Compound & Symmetry & Method & Remark & Result \\
\hline
eta-Cu$_2$In & No. 194 & DFT-r2SCAN & - & unit-cell volume (6 atoms) 89.51 Å³ \\
N$_5$SiW$_3$ & No. 160 & DFT-r2SCAN & - & unit-cell volume (hexagonal axes) 276.8 Å³; number of atoms in the cell 27; volume per atom 10.25 Å³ \\
YSc2S3 & P-3m1 & DFT-PBEsol & - & unit-cell volume 108.8 Å³; number of formula units Z 1 \\
Ca$_4$Na$_2$Ni$_3$O$_{12}$Sc & No. 5 & DFT-r2SCAN & - & unit-cell volume 499.0 Å³; number of atoms in the cell 44 \\
C54 titanium disilicide & No. 70 & DFT-PBE & - & unit-cell volume (Z = 8) 340.3 Å³; volume per atom 14.18 Å³ \\
PtS$_4$Sn & No. 10 & optB88-vdW & - & unit-cell volume 125.9 Å³; number of atoms in the cell 6 \\
Zr2Ti3Ge4 & P21/c & PET-MAD-S 1.6 (machine-learned potential) & - & unit-cell volume (18 atoms) 309.0 Å³ \\
indium orthovanadate-V & - & PET-OMAD-S (machine-learned potential) & - & unit-cell volume (12 atoms) 131.5 Å³ \\
Be$_5$Hf & No. 191 & DFT-r2SCAN & - & unit-cell volume (6 atoms) 60.70 Å³ \\
Zr2Co3Ru & R-3m & DFT-r2SCAN & - & unit-cell volume (hexagonal axes) 264.1 Å³; number of formula units Z 3; volume per atom 14.67 Å³ \\
AsSn$_2$Te & No. 160 & DFT-PBEsol & - & unit-cell volume (hexagonal axes, Z = 3) 324.5 Å³ \\
PdAuNiSn2 & P3m1 & DFT-r2SCAN & - & unit-cell volume 92.02 Å³; number of formula units Z 1; volume per atom 18.40 Å³ \\
AgCoCuSn & No. 25 & PET-OMat-S (machine-learned potential) & - & unit-cell volume 123.2 Å³; number of formula units Z 2; volume per atom 15.41 Å³ \\
CsSn$_6$Te$_8$ & No. 71 & r2SCAN+rVV10 & - & unit-cell volume 1015 Å³; number of formula units Z 2 \\
CaO$_6$Si$_2$Zn clinopyroxene & - & DFT-PBEsol & - & unit-cell volume 443.3 Å³; number of formula units Z 4 \\
hunchunite (Au$_2$Pb) & - & DFT-PBEsol & - & unit-cell volume (Z = 8) 502.0 Å³ \\
Al$_2$Fe$_3$Ge & No. 164 & DFT-r2SCAN & doubtful & unit-cell volume 69.83 Å³; number of atoms in the cell 6 \\
MoNi4Ru & C2/m & DFT-r2SCAN & - & unit-cell volume 141.1 Å³; number of atoms in the cell 12 \\
AuCu$_5$Pd$_2$ & No. 139 & DFT-r2SCAN & - & unit-cell volume 211.4 Å³; number of atoms in the cell 16 \\
CdO$_2$Zn & No. 156 & DFT-PBEsol & - & unit-cell volume 55.76 Å³; number of formula units Z 1 \\
hexagonal close-packed magnesium metal & - & PBE+D3 & - & unit-cell volume 44.07 Å³; number of atoms in the cell 2 \\
Au$_2$LaMgZn$_2$ & No. 164 & MACE-MPA-0 (machine-learned potential) & - & unit-cell volume (6 atoms) 126.0 Å³ \\
FeIrRu & No. 38 & DFT-r2SCAN & - & unit-cell volume (Z = 4) 159.7 Å³ \\
InIrLu$_2$ & No. 123 & DFT-r2SCAN & - & unit-cell volume 87.40 Å³; number of atoms in the cell 4 \\
InLi$_2$Rh & No. 216 & DFT-PBEsol & - & unit-cell volume 241.2 Å³; number of formula units Z 4 \\
BiLuO$_2$ & No. 166 & DFT-r2SCAN & - & unit-cell volume (hexagonal axes, 12 atoms) 210.1 Å³ \\
ZrSiO$_4$ (zirconium orthosilicate) & No. 4 & rigid-ion Morse (force field) & - & unit-cell volume 122.7 Å³; number of formula units Z 2 \\
AgInSe$_3$Zn & No. 122 & DFT-HSE06 & - & unit-cell volume (48 atoms) 1268 Å³ \\
AuCaP & No. 194 & DFT-r2SCAN & - & unit-cell volume 124.8 Å³; number of formula units Z 2 \\
Cu$_2$O$_3$Pb & No. 67 & DFT-r2SCAN & - & unit-cell volume 308.2 Å³; number of formula units Z 4 \\
GeSSe & No. 9 & DFT-PBEsol & - & unit-cell volume (Z = 4) 301.6 Å³ \\
SSe$_2$Sn$_3$ & No. 164 & PET-MAD-S 1.6 (machine-learned potential) & - & unit-cell volume 159.0 Å³; number of formula units Z 1; volume per atom 26.50 Å³ \\